First-principles data

1. AgGaTe2(110) with a body-centered cubic W(110) overlayer: r2SCAN+rVV10 (remark: this method failed a lab check: work of separation) work of separation per unit area 2.03 J/m2
2. Ca4Ti3O10 [#139]: N12 cell volume per atom 12 A^3/atom
3. Li2MnGe3O8 [R-3m]: HSE06 hybrid DFT theoretical energy band gap 2.9 eV
4. bridgmanite (MgSiO3) [#62], Si_i defect: HSE06 hybrid DFT (remark: further charges may be stable) (+4/+2) transition level above the valence band 3.21 eV, (+4/+2) transition level below the conduction band 4.73 eV, (+2/0) transition level above the valence band 6.01 eV, (+2/0) transition level below the conduction band 1.92 eV
5. AgPtAuO4 [#74]: r2SCAN meta-GGA C11 143 GPa, C12 72.0 GPa, C13 111 GPa, C22 209 GPa, C23 102 GPa, C33 189 GPa
6. C6H18I6N2Pb [#14]: r2SCAN+rVV10 C46 -0.5 GPa
7. Ni2AuZn [#139], under biaxial strain of -2.25% in the (001) plane: r2SCAN-L (remark: doubtful: the average over energy may be far from the value at the Fermi level itself, and can even change the other way) average DOS within approximately ±0.2 eV of the Fermi level 0.888 states/eV per atom
8. ordered BaPt3Ga0.5Al0.5 [#166]: r2SCAN meta-GGA real part of the dielectric constant at a wavelength of 633 nm 0.44, absorptive part ε2 of the complex permittivity for 633 nm light 18
9. TiVZn4 [#123]: r2SCAN meta-GGA Vzz(Ti) 1.55 ×10²¹ V/m², quadrupole asymmetry parameter for titanium 0.33, absolute value of the nuclear quadrupole coupling constant of titanium 9.27 MHz, frequency of the uppermost Ti NQR line 1.96 MHz, Vzz(V) -2.34 ×10²¹ V/m², quadrupole asymmetry parameter for vanadium 0.75
10. Sn2Si2CGe3 [#25]: DFT-LDA average DOS within approximately ±0.2 eV of the Fermi level 0.116 states/eV per atom, polycrystalline shear modulus in the Voigt-Reuss-Hill approximation 50.07 GPa, E_Hill 125.4 GPa, Poisson's ratio (Voigt–Reuss–Hill average) 0.252, hardness (Vickers, empirical estimate) 7.561 GPa, speed of sound (longitudinal, polycrystalline) 5.323 km/s
11. CsC2O2 [#12], (100) surface, outermost layer Cs, subsurface 2 O, from the bulk band edges: HSE06 hybrid DFT surface ionization energy 4.6 eV
12. AgCuHgGeSe4 [#82], conduction-band electrons: r2SCAN+SOC (remark: The undoped crystal's own electrons and holes change the coefficient by 10 μV/K or more up to 10¹⁸ per cm³ at 300 K, up to 10¹⁹ at 600 K and up to 10¹⁹ at 900 K, and the second set's often at heavier doping and lower temperature too. Those values hang on the gap, and on giving electrons and holes the same relaxation time. r2SCAN can close a real gap) highest power factor normalised by the relaxation time at 300 K 3.5 ×10¹⁰ W/(m K² s), highest power factor normalised by the relaxation time at 600 K 12 ×10¹⁰ W/(m K² s), highest power factor normalised by the relaxation time at 900 K 24 ×10¹⁰ W/(m K² s)